formula  space group  case  theory  result
RbKCl2F8  I-4  -  r²SCAN  in-plane (ab) electron effective mass 3.9 m₀
Al$_{5}$P$_{3}$S$_{3}$  Pmm2  p-type conduction  r2SCAN + SOC  absolute Seebeck coefficient S(T = 600 K) at doping level N = 1e+18 cm⁻³ 686 μV/K; absolute Seebeck coefficient S(T = 600 K) at doping level N = 1e+19 cm⁻³ 488 μV/K; absolute Seebeck coefficient S(T = 600 K) at doping level N = 1e+20 cm⁻³ 289 μV/K; absolute Seebeck coefficient S(T = 600 K) at doping level N = 1e+21 cm⁻³ 83 μV/K
Hf$_{2}$IrPd  Cmcm  -  r²SCAN  mean net atomic charge of Hf from Bader analysis 1.73 e; mean net atomic charge of Ir from Bader analysis -2.17 e; mean net atomic charge of Pd from Bader analysis -1.30 e
NbH$_{10}$C$_{4}$OS$_{2}$Cl$_{3}$  P1  -  r2SCAN+rVV10  elastic constant C$_{24}$ -0.5 GPa; elastic constant C$_{25}$ 0.0 GPa; elastic constant C$_{26}$ 1.2 GPa; elastic constant C$_{34}$ -1.4 GPa; elastic constant C$_{35}$ -0.9 GPa; elastic constant C$_{36}$ -0.2 GPa
Ti$_{x}$V$_{1-x}$O$_{2}$ (x = 0.875)  Pbca  disordered solid solution  r²SCAN  mean magnitude of m$_{s}$(V) inside atomic spheres 0.73 Bohr magnetons
RuCu2Al6  P-3m1  Ag substituting for Cu, 1 in 8  PBEsol  near-Fermi-level density of states (DOS, window half-width ≈ 0.4 eV) 0.386 states/eV per atom
antiperovskite Mg$_{3}$BiN  -  N-on-Bi antisite (NBi)  r2SCAN with HSE06 band edges  emission bandwidth at 300 K for electron capture by a center of charge +2 0.30 eV
Sc2(CN2)3  R-3c  Mn on Sc's site  r2SCAN with HSE06 band edges  zero-phonon line (ZPL) for electron capture at q = 0 2.59 eV; reorganization energy for electron capture by the q = 0 defect 0.95 eV; average phonon energy for electron capture in charge state 0 81 meV; S (Huang–Rhys, lower bound) for e⁻ capture at q = 0 11.7; classical ΔE$_{b}$ for nonradiative electron capture at charge 0 0.71 eV; peak emission energy E$_{em}$ for electron capture at charge 0 (if radiative) 1.64 eV